We ran r2SCAN meta-GGA on Ba1 O6 Sn1 Sr1 Ti1 (Pmmm, no. 47) and found that its volume of the unit cell (Z = 1) is 130.9 Å³ and its volume per atom is 13.09 Å³.
When Au1 In1 La1 Zn1 (F4̄3m, no. 216) is calculated with r2SCAN meta-GGA, the unit cell volume is 362.6 Å³ and the number of formula units Z is 4.
We ran GGA-PBEsol on As1 Au1 Ca1 Sr1 (F4̄3m, no. 216) and found that its volume of the unit cell (16 atoms) is 394.4 Å³.
We ran r2SCAN meta-GGA on Cs1 F7 H1 I1 (P1̄, no. 2) and found that its conventional cell volume is 331.6 Å³ and its number of atoms in the cell is 20.
We ran r2SCAN meta-GGA on Ge1 Se2 Sn1 (R3̄m, no. 166) and found that its conventional cell volume (hexagonal axes, 12 atoms) is 294.7 Å³ and its volume per atom is 24.56 Å³.
When Mg6 Sb5 (R3̄c, no. 167) is calculated with r2SCAN+rVV10, the unit cell volume (hexagonal axes) is 1856 Å³, the number of atoms in the cell is 66 and the volume per atom is 28.12 Å³.
When Co4 Ni1 Y1 (P6/mmm, no. 191) is calculated with GGA-PBE, the unit cell volume (Z = 2) is 165.0 Å³.
We ran SevenNet-0 (machine-learned potential) on Ba1 Br6 Ir1 (R3̄m, no. 166) (remark: doubtful: it relaxed to a cell whose proportions differ from the given one's by over 8%) and found that its volume of the unit cell (hexagonal axes, 24 atoms) is 802.2 Å³ and its volume per atom is 33.42 Å³.
We ran r2SCAN meta-GGA on Ir2 Na1 Si2 (I4/mmm, no. 139) and found that its unit cell volume (Z = 2) is 162.4 Å³.
When BST50 (Amm2, no. 38) is calculated with GGA-PBEsol, the volume of the unit cell (20 atoms) is 244.8 Å³.
When antimony(III) fluoride (Cmcm, no. 63) is calculated with HSE06+D3, the unit-cell volume is 235.1 Å³ and the number of atoms in the cell is 16.
We ran LC-ωPBE on K2 Li1 Na1 Se4 Zn2 (C222, no. 21) and found that its conventional cell volume (20 atoms) is 481.6 Å³.